First-principles data

Compound  Symmetry  Method  Remark  Result
orthorhombic Ca5Ti4O13  No. 36  r2SCAN  -  magnetic moment per formula unit 0.00 μB
trigonal CaZn2As2  No. 164  r2SCANh  -  net magnetic moment 0.00 μB/formula unit
Na3Li5F8  F222  PBEsol  -  magnetic moment per formula unit 0.00 μB
rhombohedral BaMnO2  No. 166  PBE  other calculations of this phase find no net moment  magnetic moment 5.00 μB per formula unit
monoclinic BaTi2O5  No. 5  HSE06  -  magnetic moment per formula unit 0.00 μB
monoclinic Fe3Co2PdNi6  No. 6  PBEsol  another spin order may be lower  magnetic moment 15.04 μB per formula unit
Eu4PdCuZn2  P-6m2  r2SCAN+D3(BJ)  another spin order may be lower  total magnetic moment 30.49 μB per formula unit
tetragonal Hf4CoGa  No. 124  r2SCAN  -  magnetic moment per formula unit 0.00 μB
Sr2Al2O5  Ima2  r2SCAN  -  net moment 0.00 μB per formula unit
monoclinic BaCuPuO5  No. 15  r2SCAN  -  net moment 1.00 μB per formula unit
orthorhombic Ac2CoNpO7  No. 74  r2SCAN  -  net magnetic moment per formula unit 0.00 μB
cubic Ba2CoPO6  No. 225  r2SCAN  another spin order may be lower  net moment 4.0 μB per formula unit
κ-Fe3AlC  -  WC  -  magnetic moment 3.07 μB/formula unit
Gd2Co7B3  P6/mmm  r2SCAN  the magnetic order is undecided  total spin moment per formula unit 1.40 μB
Sc12Ni6Ga  Im-3  r2SCAN  -  total magnetic moment per formula unit 2.19 μB
CoFe  R-3m  LDA  -  total magnetic moment 0.00 μB/formula unit